Calculated properties

At the optB86b-vdW level, TiTa$_2$Si$_3$C$_6$ (P3m1, #156) shows a cell volume V (12 atoms) of 145.6 Å³.
At the DFT (PBEsol) level, SnCd$_2$Ti (P4/mmm, #123) shows a unit cell volume (Z = 1) of 77.89 Å³.
At the DFT (r2SCAN) level, BiRbO$_2$ (C2/c, #15) shows a unit cell volume (16 atoms) of 342.7 Å³ and a volume per atom of 21.42 Å³.
According to DFT (PBEsol), TiCoCuNi (P4mm) has a volume of the unit cell of 47.24 Å³ and a number of atoms in the cell of 4.
According to sX-LDA, Al$_2$CuLiSe$_4$ (I$\bar{4}$2m, #121) has a conventional cell volume of 340.4 Å³ and a number of formula units Z of 2.
At the GFN1-xTB (tight binding) level, W$_2$NbTaSe$_8$ (P$\bar{6}$m2, #187) shows a volume of the unit cell of 221.3 Å³ and a number of atoms in the cell of 12.
According to BEEF-vdW, MgRu2ZnGa2 (P-3m1) has a volume of the conventional unit cell (6 atoms) of 89.35 Å³.
According to DFT (PBE), Sn$_4$Rh (Pmmn, #59) has a conventional cell volume (10 atoms) of 251.9 Å³.